DFT results

We ran PET-MAD-S 1.6 (machine-learned potential) on diaspore (HAlO2) (Pnma, #62) and found that its unit cell volume (Z = 4) is 117.7 Å³ and its volume per atom is 7.358 Å³. We ran GGA-PBEsol on CdAs2O6 (P-31m, #162) and found that its unit cell volume (Z = 1) is 100.8 Å³ and its volume per atom is 11.20 Å³. When MgCu2-type ZrW2 is calculated with GGA-PBE, the conventional cell volume is 448.9 Å³ and the number of atoms in the cell is 24. When TiWGe (I4mm) is calculated with GGA-PBEsol, the volume of the conventional unit cell (Z = 2) is 91.07 Å³. We ran r²SCAN on Hf5AgHg2 (P42/mcm) and found that its volume of the unit cell is 326.6 Å³, its number of atoms in the cell is 16 and its volume per atom is 20.41 Å³. We ran vdW-DF3-opt2 on BeZn2S3 (Imm2, #44) and found that its volume of the unit cell (12 atoms) is 211.3 Å³ and its volume per atom is 17.61 Å³. When TaNbC (P3m1) is calculated with WC, the unit cell volume is 41.29 Å³ and the number of atoms in the cell is 3. When CsTlO2 (P6_3/mmc, #194) is calculated with r²SCANh, the conventional cell volume is 144.2 Å³ and the number of formula units Z is 2. When La3AuS6 (P-1, #2) is calculated with r²SCAN, the unit-cell volume is 260.4 Å³ and the number of formula units Z is 1. We ran GGA-PBEsol on InGaPSb (Pmm2) and found that its conventional cell volume is 107.3 Å³, its number of formula units Z is 1 and its volume per atom is 26.84 Å³. When Y3Ni2RhSb3 (I-4m2, #119) is calculated with r²SCAN, the volume of the unit cell (18 atoms) is 393.5 Å³ and the volume per atom is 21.86 Å³. When Co2Ni3Ru3Ge2Si6 (P1, #1) is calculated with GGA-PBEsol, the unit cell volume is 191.6 Å³ and the number of atoms in the cell is 16. When Cs3Cu2I5 (Pnma, #62) is calculated with BLYP (remark: it relaxed far from the starting structure), the unit-cell volume (40 atoms) is 2080 Å³. We ran GGA-PBEsol on AlInPAs (Pm, #6) and found that its cell volume V (12 atoms) is 287.9 Å³. We ran r²SCAN+rVV10 on C14H18CuIN4S2 (C2/c, #15) and found that its unit cell volume is 1666 Å³ and its number of formula units Z is 4. When RhCu (P-6m2, #187) is calculated with SevenNet-l3i5 (machine-learned potential), the cell volume V (2 atoms) is 26.60 Å³. We ran GGA-PBE on ordered Hf0.5Zr0.5O2 (P-4m2, #115) and found that its cell volume V is 68.31 Å³ and its number of atoms in the cell is 6. We ran SevenNet-0 (machine-learned potential) on TiTaO4 (Cmmm, #65) and found that its conventional cell volume is 137.5 Å³ and its number of formula units Z is 2. When Ag2AuSbS4 (I-42m, #121) is calculated with HSE, the volume of the conventional unit cell (Z = 2) is 387.7 Å³. When GaS (R-3m, #166) is calculated with DFT-LDA, the volume of the unit cell (hexagonal axes, Z = 6) is 250.0 Å³. When Rb4Ge(P2Se6)2 (Pca2_1, #29) is calculated with MS2, the cell volume is 2670 Å³ and the number of formula units Z is 4. When WMoRh3Al7 (P312) is calculated with GGA-PBE, the volume of the conventional unit cell is 179.1 Å³, the number of formula units Z is 1 and the volume per atom is 14.93 Å³. We ran DFT-LDA on SiSn (Fm-3m, #225) and found that its volume of the conventional unit cell is 169.7 Å³, its number of formula units Z is 4 and its volume per atom is 21.21 Å³. When Ga3PSb2 (Pmm2, #25) is calculated with GGA-PBEsol, the cell volume is 305.7 Å³, the number of atoms in the cell is 12 and the volume per atom is 25.48 Å³. We ran r²SCAN on EuTcH8 (Amm2, #38) and found that its unit-cell volume (Z = 2) is 178.6 Å³. When KLuO2 (R-3m, #166) is calculated with r²SCANh, the unit cell volume (hexagonal axes, 12 atoms) is 182.2 Å³. When Ta5Mo2 (R-3m, #166) is calculated with r²SCAN+D3(BJ)-ATM, the cell volume V (hexagonal axes, 21 atoms) is 359.4 Å³. When In2GaP2As (I-4m2, #119) is calculated with vdW-DF-C09, the cell volume is 299.6 Å³, the number of atoms in the cell is 12 and the volume per atom is 24.97 Å³. When V2MoRu (Fm-3m, #225) is calculated with r²SCAN, the volume of the conventional unit cell (16 atoms) is 220.9 Å³. We ran HSE12s on ScZrN (P-6m2, #187) and found that its volume of the conventional unit cell is 94.77 Å³ and its number of formula units Z is 2. When Pb2SnTiO6 (Amm2, #38) is calculated with GGA-PBE, the cell volume is 299.0 Å³ and the number of formula units Z is 2. When Mo8CuAg (P-1, #2) is calculated with GGA-PBEsol, the cell volume V (Z = 1) is 151.9 Å³.